With r²SCAN, we obtain for FeRuP₄ [P2/m] an average on-site IFC (Fe) of 301 N/m, an average on-site IFC (Ru) of 360 N/m and an average on-site IFC (P) of 239 N/m.
With r²SCAN, we obtain for Hf3Pd2Al7 [R-3m] a L* (CIELAB colour) of 79, an a* of 0.00, a yellowness (b*) of 2 and a chroma in the CIE L*a*b* colour space of 2.
With r2SCAN+rVV10, we obtain for Fd-3m MgAl2O4(110) on Pm-3m BaSnO3(110), fit 2 a work of separation of 2.96 J/m^2, a shortest interfacial contact distance of 1.85 Å and an interfacial dipole of 0.544 eV.
Calculations on Nb₅Pt₂ [I4/mmm] with HSEsol yield an atomic volume of 16.8 Å^3/atom.